First-principles data

Task: estimate the PBEsol result for ZrTaNb<sub>2</sub>N<sub>4</sub> (Pmm2, no. 25).
Answer: conventional cell volume (8 atoms) 85.87 Å³

Q: What does PBE+D3(BJ) give for Sb<sub>4</sub>S<sub>3</sub>Se<sub>3</sub> (P2/m, no. 10)?
A: The cell volume is 256.9 Å³ and the number of formula units Z is 1.

Q: What does r2SCAN give for NaAgS (P4/nmm, no. 129)?
A: The volume of the conventional unit cell is 118.0 Å³ and the number of formula units Z is 2.

Task: estimate the PBEsol result for Cu3Sb2 (Pnma).
Answer: conventional cell volume (20 atoms) 347.2 Å³

Task: estimate the PBE+U result for Ni<sub>2</sub>SO<sub>6</sub> (P4<sub>2</sub>/mnm, no. 136).
Answer: volume of the conventional unit cell 169.7 Å³ and number of formula units Z 2

Q: What does B1WC give for dibismuth tritelluride (R-3c, no. 167)?
A: The cell volume (hexagonal axes) is 1102 Å³ and the number of atoms in the cell is 30.

Q: What does PBE give for Li<sub>2</sub>TaNbO<sub>6</sub> (R3, no. 146)?
A: The unit cell volume (hexagonal axes, 30 atoms) is 325.5 Å³.

Q: What does r2SCAN+rVV10 give for CaMgBi (I4/mmm, no. 139)?
A: The volume of the conventional unit cell is 334.2 Å³, the number of formula units Z is 4 and the volume per atom is 27.85 Å³.

Q: What does r2SCAN give for LuPdIn (P-62m, no. 189)?
A: The volume of the unit cell is 186.5 Å³ and the number of formula units Z is 3.

Q: What does PBEsol give for Ba<sub>2</sub>IrO<sub>4</sub> (I4/mmm, no. 139)?
A: The volume of the conventional unit cell is 210.1 Å³ and the number of formula units Z is 2.

Q: What does PBE+D3(BJ) give for In<sub>3</sub>GaTe<sub>2</sub>Se<sub>2</sub> (P3m1, no. 156)?
A: The unit cell volume is 247.2 Å³ and the number of formula units Z is 1.

Task: estimate the r2SCAN result for monoclinic bismuth manganese trioxide (C2/c, no. 15).
Answer: volume of the conventional unit cell 487.6 Å³ and number of formula units Z 8

Task: estimate the r2SCAN result for sodium lutetium tetrafluoride (P4/nbm, no. 125).
Answer: unit cell volume 152.4 Å³ and number of atoms in the cell 12

Q: What does SevenNet-l3i5 (machine-learned potential) give for BaCdPt<sub>2</sub>Al (I-4m2, no. 119)?
A: The cell volume V (Z = 2) is 230.2 Å³ and the volume per atom is 23.02 Å³.

Q: What does PBEsol give for copper (I4/mmm, no. 139)?
A: The unit cell volume is 23.02 Å³, the number of atoms in the cell is 2 and the volume per atom is 11.51 Å³.

Task: estimate the optB88-vdW result for WMoSe<sub>4</sub> (P-6m2, no. 187).
Answer: cell volume V 129.3 Å³ and number of formula units Z 1

Q: What does r2SCAN give for LuMg<sub>3</sub> (I-43m, no. 217)?
A: The unit cell volume (Z = 8) is 781.4 Å³.

Q: What does r2SCAN give for Ba<sub>4</sub>ZnBi<sub>5</sub> (C2/m, no. 12)?
A: The cell volume V (Z = 2) is 768.6 Å³.

Q: What does r2SCAN give for K<sub>2</sub>CdO<sub>2</sub> (Pbcn, no. 60)?
A: The unit cell volume (20 atoms) is 381.4 Å³.

Q: What does r2SCAN+rVV10 give for RbBaVSe<sub>4</sub> (P2<sub>1</sub>/m, no. 11)?
A: The unit-cell volume is 436.4 Å³ and the number of formula units Z is 2.

Q: What does PET-OMAD-S (machine-learned potential) give for Mo<sub>2</sub>InC (R3m, no. 160)?
A: The conventional cell volume (hexagonal axes) is 172.4 Å³ and the number of atoms in the cell is 12.

Q: What does PBE give for ε-titanium(II) oxide?
A: The volume of the conventional unit cell is 63.11 Å³ and the number of formula units Z is 3.

Task: estimate the MACE-MPA-0 (machine-learned potential) result for AlYZn<sub>4</sub> (P6/mmm, no. 191).
Answer: cell volume V 106.2 Å³, number of formula units Z 1 and volume per atom 17.70 Å³

Task: estimate the TPSS result for MgSiN2 (Cm).
Answer: cell volume V (16 atoms) 172.3 Å³

Task: estimate the PET-MAD-S 1.6 (machine-learned potential) result for HfZrCN (Pmma).
Answer: unit cell volume (Z = 2) 97.93 Å³

Task: estimate the r2SCAN result for Fe<sub>4</sub>CoAs<sub>4</sub> (I4/m, no. 87).
Answer: volume of the conventional unit cell (18 atoms) 268.6 Å³

Q: What does PBEsol give for Ga<sub>3</sub>AlO<sub>6</sub> (R3, no. 146)?
A: The conventional cell volume (hexagonal axes, 30 atoms) is 282.9 Å³ and the volume per atom is 9.430 Å³.

Task: estimate the MACE-MPA-0 (machine-learned potential) result for Hf3FeCo2Pt6 (C2/m).
Answer: unit cell volume 367.1 Å³ and number of atoms in the cell 24

Q: What does r2SCAN give for the yttrium zinc boride Y₂₇ZnB₅₃ (P6̄m2, no. 187)?
A: The volume of the conventional unit cell (Z = 1) is 995.5 Å³ and the volume per atom is 12.29 Å³.

Q: What does r2SCAN give for Hf<sub>5</sub>Ge<sub>2</sub>Si<sub>3</sub>O<sub>20</sub> (I-4, no. 82)?
A: The unit cell volume is 1196 Å³ and the number of formula units Z is 4.

Q: What does r2SCAN+D3(BJ) give for Sc4NSe3 (Cmmm)?
A: The conventional cell volume (16 atoms) is 283.9 Å³.

Task: estimate the r2SCAN result for PbTi<sub>3</sub>O<sub>7</sub> (P2<sub>1</sub>/m, no. 11).
Answer: unit-cell volume (Z = 2) 267.7 Å³ and volume per atom 12.17 Å³